* V3FeRh4 (space group Pmc21): r2SCAN mean atomic volume 13.4 A^3/atom